Calculated properties

compound, space group, theory, remark, Pugh's ratio B/G, compressional wave velocity [km s⁻¹], transverse wave speed cT [km s⁻¹], mean sound velocity vm [km s⁻¹], Debye characteristic temperature [K], minimal lattice thermal conductivity (k_min) [W/m·K]
Ta4NbRu, Cmmm, r2SCAN, "metallic, and in good metals electrons carry most of the heat", 2.51, 4.79, 2.45, 2.74, 317, 0.81
Nd₃WO₉B, "P6₃, no. 173", r2SCAN, -, 2.22, 5.51, 2.92, 3.26, 414, 1.1
CuYS₂, "Pnma, no. 62", r2SCAN, -, 2.43, 5.25, 2.71, 3.03, 329, 0.79
Ba2Ir2InSn3, Cm, r2SCAN, "metallic, and in good metals electrons carry most of the heat", 2.11, 3.40, 1.83, 2.04, 203, 0.44